DFT results

Formula; Space group; System; Method; Remark; Result
NiSrCl6; R-3m; -; DFT-PBEsol; -; "polycrystalline shear modulus in the Voigt-Reuss-Hill approximation 9.61 GPa; VRH-averaged elastic modulus E 24.46 GPa; C11 16.85 GPa; C12 9.08 GPa; C13 21.39 GPa; C33 80.67 GPa"
TaTe3Se; Ama2; -; DFT-r2SCAN; -; "polycrystalline shear modulus in the Voigt-Reuss-Hill approximation 24.22 GPa; VRH-averaged elastic modulus E 60.35 GPa; ν (Hill average) 0.246; longitudinal sound speed in the polycrystalline material 3.092 km s⁻¹; transverse sound velocity v_t of the polycrystalline aggregate 1.795 km s⁻¹; elastic-constant Debye temperature T_D 194.4 K"
TiHfGe2C4; P3m1; -; DFT-PBEsol; -; "polycrystalline shear modulus in the Voigt-Reuss-Hill approximation 50.95 GPa; VRH-averaged elastic modulus E 138.4 GPa; C11 288.4 GPa; C12 103.2 GPa; C13 88.31 GPa"
CdZnSr4Si4O2S12; P-4; -; DFT-PBEsol; -; "polycrystalline shear modulus in the Voigt-Reuss-Hill approximation 18.46 GPa; VRH-averaged elastic modulus E 48.83 GPa; C11 80.92 GPa; C12 36.28 GPa; C13 25.46 GPa"
NiCo2Fe9Mn3; Cm; -; MACE-MPA-0 (machine-learned potential); -; "polycrystalline shear modulus in the Voigt-Reuss-Hill approximation 54.64 GPa; VRH-averaged elastic modulus E 135.6 GPa; highest Γ-point phonon frequency of the simulation cell 204.1 cm-1; ΔH_mix relative to MnFe3Ni (R3m) and MnFe3Co (R3m) 3.965 meV/atom; ν (Hill average) 0.241; longitudinal sound speed in the polycrystalline material 4.346 km s⁻¹"
AuScTe2; R-3m; -; SevenNet-0 (machine-learned potential); -; "polycrystalline shear modulus in the Voigt-Reuss-Hill approximation 11.84 GPa; VRH-averaged elastic modulus E 32.17 GPa; C11 41.07 GPa; C12 20.14 GPa; C13 40.73 GPa; C33 132.0 GPa"
Cr2Ca3O7; I4/mmm; -; CHGNet 0.3.0 (machine-learned potential); not the ground state; "polycrystalline shear modulus in the Voigt-Reuss-Hill approximation 39.64 GPa; VRH-averaged elastic modulus E 107.3 GPa; C11 146.6 GPa; C12 95.99 GPa; C13 112.8 GPa; C33 181.1 GPa"
Hg4Zn2TeSe5; Cm; -; SevenNet-0 (machine-learned potential); -; "polycrystalline shear modulus in the Voigt-Reuss-Hill approximation 11.56 GPa; VRH-averaged elastic modulus E 31.82 GPa; highest Γ-point phonon frequency of the simulation cell 178.4 cm-1; ν (Hill average) 0.377; longitudinal sound speed in the polycrystalline material 2.917 km s⁻¹; transverse sound velocity v_t of the polycrystalline aggregate 1.297 km s⁻¹"
Ag2AuSc; I4/mmm; -; PET-OMat-S (machine-learned potential); -; "polycrystalline shear modulus in the Voigt-Reuss-Hill approximation 32.68 GPa; VRH-averaged elastic modulus E 87.74 GPa; C11 122.1 GPa; C12 92.89 GPa; C13 71.93 GPa; C33 119.7 GPa"
Al5P3Sb2; I-4m2; -; PET-OMat-S (machine-learned potential); -; "polycrystalline shear modulus in the Voigt-Reuss-Hill approximation 35.96 GPa; VRH-averaged elastic modulus E 91.22 GPa; C11 119.7 GPa; C12 28.40 GPa; C13 49.32 GPa; C33 97.42 GPa"
Co2ZrBa; P4/mmm; -; MACE-MPA-0 (machine-learned potential); -; "polycrystalline shear modulus in the Voigt-Reuss-Hill approximation 33.15 GPa; VRH-averaged elastic modulus E 85.65 GPa; C11 127.4 GPa; C12 23.81 GPa; C13 45.12 GPa; C33 139.0 GPa"
CrIrLu2O8; Cmmm; -; PET-OMat-S (machine-learned potential); -; "polycrystalline shear modulus in the Voigt-Reuss-Hill approximation 73.30 GPa; VRH-averaged elastic modulus E 189.3 GPa; ν (Hill average) 0.291; longitudinal sound speed in the polycrystalline material 5.550 km s⁻¹; transverse sound velocity v_t of the polycrystalline aggregate 3.011 km s⁻¹; elastic-constant Debye temperature T_D 432.6 K"
Ag2NaKSe2; P-3m1; -; PET-MAD-S 1.6 (machine-learned potential); -; "polycrystalline shear modulus in the Voigt-Reuss-Hill approximation 15.57 GPa; VRH-averaged elastic modulus E 40.29 GPa; C11 82.48 GPa; C12 41.57 GPa; C13 16.37 GPa; C33 30.32 GPa"
GaAuYMg; F-43m; -; DFT-HSE06; -; "polycrystalline shear modulus in the Voigt-Reuss-Hill approximation 28.33 GPa; VRH-averaged elastic modulus E 75.58 GPa; C11 100.1 GPa; C12 63.87 GPa; C44 38.25 GPa; ν (Hill average) 0.334"
Mn3Ni; Pm-3m; -; PET-OMAD-S (machine-learned potential); -; "polycrystalline shear modulus in the Voigt-Reuss-Hill approximation 163.4 GPa; VRH-averaged elastic modulus E 411.1 GPa; C11 432.9 GPa; C12 208.4 GPa; C44 210.1 GPa; ν (Hill average) 0.258"
Ca6NiPd2In3; Cmmm; -; PET-OMat-S (machine-learned potential); doubtful: it relaxed to a cell whose proportions differ from the given one's by over 8%; "polycrystalline shear modulus in the Voigt-Reuss-Hill approximation 18.39 GPa; VRH-averaged elastic modulus E 47.98 GPa; highest Γ-point phonon frequency of the simulation cell 211.1 cm-1; ΔH_mix relative to Ca2PdIn (P4/mmm) and Ca2NiIn (P4/mmm) 5.023 meV/atom; ν (Hill average) 0.305; longitudinal sound speed in the polycrystalline material 3.717 km s⁻¹"
PdNi8; I4/mmm; -; PET-OMat-S (machine-learned potential); -; "polycrystalline shear modulus in the Voigt-Reuss-Hill approximation 85.10 GPa; VRH-averaged elastic modulus E 223.2 GPa; C11 330.6 GPa; C12 100.3 GPa; C13 162.3 GPa; C33 265.9 GPa"
TiHf3N; Pm-3m; -; SevenNet-0 (machine-learned potential); -; "polycrystalline shear modulus in the Voigt-Reuss-Hill approximation 48.66 GPa; VRH-averaged elastic modulus E 133.5 GPa; C11 303.7 GPa; C12 108.5 GPa; C44 29.31 GPa; ν (Hill average) 0.372"
Pd2AuAl3; P4/mmm; -; PET-OMat-S (machine-learned potential); -; "polycrystalline shear modulus in the Voigt-Reuss-Hill approximation 34.10 GPa; VRH-averaged elastic modulus E 94.56 GPa; C11 161.1 GPa; C12 127.3 GPa; C13 128.9 GPa; C33 159.0 GPa"
CdZnMg2Se4; Cm; -; PET-OMat-S (machine-learned potential); -; "polycrystalline shear modulus in the Voigt-Reuss-Hill approximation 18.21 GPa; VRH-averaged elastic modulus E 48.39 GPa; highest Γ-point phonon frequency of the simulation cell 286.1 cm-1; ΔH_mix relative to MgCdSe2 (Cm) and MgZnSe2 (Cm) 5.667 meV/atom; ν (Hill average) 0.329; longitudinal sound speed in the polycrystalline material 4.120 km s⁻¹"
Rb3SiTe3; C2/m; fixed K3SiTe3 cell; DFT-PBEsol; -; "polycrystalline shear modulus in the Voigt-Reuss-Hill approximation 10.27 GPa; VRH-averaged elastic modulus E 26.64 GPa; ν (Hill average) 0.297; longitudinal sound speed in the polycrystalline material 2.860 km s⁻¹; transverse sound velocity v_t of the polycrystalline aggregate 1.537 km s⁻¹"
Ti2ZrSi2; P4/mbm; -; PET-OMAD-S (machine-learned potential); -; "polycrystalline shear modulus in the Voigt-Reuss-Hill approximation 94.51 GPa; VRH-averaged elastic modulus E 228.8 GPa; C11 291.0 GPa; C12 57.42 GPa; C13 75.62 GPa; C33 197.4 GPa"
Al2In3Sb2As3; R3m; -; SevenNet-l3i5 (machine-learned potential); -; "polycrystalline shear modulus in the Voigt-Reuss-Hill approximation 19.60 GPa; VRH-averaged elastic modulus E 51.89 GPa; C11 76.25 GPa; C12 35.67 GPa; C13 32.67 GPa; C33 87.65 GPa"
GaFe2Ge; Fm-3m; -; PET-OMat-S (machine-learned potential); -; "polycrystalline shear modulus in the Voigt-Reuss-Hill approximation 70.06 GPa; VRH-averaged elastic modulus E 185.4 GPa; C11 270.2 GPa; C12 126.9 GPa; C44 69.04 GPa; ν (Hill average) 0.323"